Simulation summary

According to PBE+U, Gd2Pt2Cd intermetallic in P4/mbm, #127 has a unit cell volume of 230.3 Å³ and a number of atoms in the cell of 10.
At the WC level, LiCu2TaSe3S in Cm, #8 shows a unit cell volume of 387.3 Å³ and a number of formula units Z of 2.
At the rVV10 level, the titanium tin selenide TiSnSe4 in Pmn21, #31 shows a unit cell volume of 302.6 Å³ and a number of formula units Z of 2.
According to DFT (PBEsol), PbCd5S5Te in Cm, #8 has a unit cell volume (24 atoms) of 651.5 Å³.
According to DFT (PBE), ZrTaC2 in P4/mmm has a unit cell volume of 48.03 Å³ and a number of formula units Z of 1.
According to PET-OMat-S (machine-learned potential), Ag2CdZrTe4 in I-42m has a unit cell volume (16 atoms) of 555.2 Å³.
At the DFT (PBEsol) level, CaCrO3 in Pnma shows a unit cell volume of 204.0 Å³ and a number of atoms in the cell of 20.
At the r²SCAN+rVV10 level, CuMoS2 in P2/c shows a unit cell volume (Z = 2) of 124.6 Å³ and a volume per atom of 15.57 Å³.
According to DFT (r2SCAN), LiAlGeS4 in I-4, #82 has a unit cell volume (Z = 2) of 307.2 Å³ and a volume per atom of 21.94 Å³.
According to DFT (r2SCAN), the barium scandium sulfide BaSc24S25 in I4/m, #87 has a unit cell volume (100 atoms) of 1817 Å³.
According to DFT (r2SCAN), CaMgZn4 intermetallic in F-43m, #216 has a unit cell volume of 429.1 Å³ and a number of atoms in the cell of 24.
According to DFT (r2SCAN), AgPtAu2Al4 in P21 has a unit cell volume (16 atoms) of 268.9 Å³.
At the MACE-MPA-0 (machine-learned potential) level, the silver platinum silicide AgPt2Si in C2/m, #12 shows a unit cell volume of 255.8 Å³ and a number of formula units Z of 4.
According to DFT (r2SCAN), HfVZn2 intermetallic in R3m, #160 has a unit cell volume (hexagonal axes) of 933.6 Å³ and a number of formula units Z of 15.
According to DFT (r2SCAN), the gold gallium sulfide AuGaS2 in R-3m, #166 has a unit cell volume (hexagonal axes) of 242.0 Å³ and a number of formula units Z of 3.
According to r²SCAN+SOC, V2Pt3Ir3 intermetallic in P-6m2, #187 has a unit cell volume of 113.3 Å³ and a number of formula units Z of 1.
At the PET-OMat-S (machine-learned potential) level, Sn4SSe2Te in P4mm, #99 shows a unit cell volume of 231.2 Å³ and a number of formula units Z of 1.
According to DFT (r2SCAN), ScZrPt2Zn2 intermetallic in P-3m1, #164 has a unit cell volume of 101.5 Å³ and a number of formula units Z of 1.
At the r²SCAN+D3(BJ) level, ZrTiS4Br4 in C2, #5 shows a unit cell volume of 505.8 Å³, a number of formula units Z of 2 and a volume per atom of 25.29 Å³.
At the DFT (r2SCAN) level, PtAg8 intermetallic in I4/mmm, #139 shows a unit cell volume of 305.5 Å³ and a number of formula units Z of 2.
At the DFT (r2SCAN) level, LiMnAsO in Pmma shows a unit cell volume of 113.9 Å³ and a number of atoms in the cell of 8.
According to r²SCAN+rVV10, LiIn4GeBi3 in P-43m, #215 has a unit cell volume (Z = 1) of 286.9 Å³.
According to DFT (PBEsol), YCuAl2 in Cmcm has a unit cell volume (16 atoms) of 283.1 Å³.
At the MS0 level, As2O2Se in I4/mmm, #139 shows a unit cell volume of 141.7 Å³ and a number of formula units Z of 2.
At the DFT (r2SCAN) level, Cu3Au-type Mn3Sb shows a unit cell volume (4 atoms) of 65.04 Å³.
According to DFT (r2SCAN), the potassium magnesium hydride K6MgH8 in Fm-3m, #225 has a unit cell volume of 1262 Å³ and a number of atoms in the cell of 60.
According to DFT (PBEsol), the gallium aluminum arsenide Ga2AlAs3 in Cc, #9 has a unit cell volume of 546.4 Å³ and a number of formula units Z of 4.
According to DFT (PBEsol), the magnesium cadmium zinc oxide Mg2CdZn3O6 in R3, #146 has a unit cell volume (hexagonal axes, 36 atoms) of 447.7 Å³.
According to rSCAN, RhPdZnAl intermetallic in P4mm, #99 has a unit cell volume of 54.63 Å³ and a number of formula units Z of 1.
According to AM05, Zn2Sn2BiAsSb2 in P1, #1 has a unit cell volume (8 atoms) of 249.3 Å³ and a volume per atom of 31.16 Å³.
At the PET-OMat-S (machine-learned potential) level, the vanadium chromium telluride V3CrTe6 in R-3, #148 shows a unit cell volume (hexagonal axes, 30 atoms) of 748.4 Å³ and a volume per atom of 24.95 Å³.
At the GFN1-xTB (tight binding) level, wurtzite AlP in P63mc, #186 shows a unit cell volume of 86.01 Å³, a number of atoms in the cell of 4 and a volume per atom of 21.50 Å³.